Q: What does DFT-HSE06 give for orthorhombic YbCl2 (space group Pbca, #61)?
A: The calculated band gap is 3.53 eV.

Q: What does DFT-r2SCAN give for monoclinic Rb3Y2PuO6 (space group C2/m, #12)?
A: The calculated band gap is 0.95 eV.

Task: estimate the DFT-HSE06 result for orthorhombic CsNdHgSe3 (space group Cmcm, #63) (remark: 4f levels left out).
Answer: calculated band gap 2.27 eV

Q: What does DFT-HSE06 give for Al2GeSe4 (space group Cccm)?
A: The calculated band gap is 2.16 eV.

Task: estimate the DFT-HSE06 result for trigonal Cd3Zn5S6Te2 (space group P3m1, #156) ((0001) biaxial strain, ε = -1.6%).
Answer: calculated band gap 1.06 eV

Task: estimate the DFT-HSE06 result for tetragonal CuB2O4 (space group I-42d, #122).
Answer: calculated band gap 3.75 eV
Experiment gives it an optical gap of 3.8 eV (onset of charge-transfer absorption; weaker crystal-field absorption at 1.35-2.5 eV).

Q: What does DFT-PBEsol give for orthorhombic Li2Al (space group Cmcm, #63) (in the Ti2Al lattice)?
A: The calculated band gap is 0.00 eV.

Task: estimate the DFT-HSE06 result for triclinic Ni2CoV3(PO4)6 (space group P1, #1).
Answer: calculated band gap 1.37 eV

Q: What does DFT-r2SCAN give for orthorhombic PrAu2In4 (space group Pnma, #62) (remark: 4f levels left out)?
A: The calculated band gap is 0.00 eV.

Task: estimate the DFT-HSE06 result for orthorhombic Sr3Ni6Sb4P2 (space group Immm, #71).
Answer: calculated band gap 0.00 eV

Q: What does WC give for monoclinic Rb2NaInI4 (space group P2/m, #10) ((100) biaxial strain, ε = -1.5%)?
A: The calculated band gap is 2.69 eV.

Task: estimate the DFT-HSE06 result for monoclinic Ag3(PO4)2 (space group P21/c, #14).
Answer: calculated band gap 1.54 eV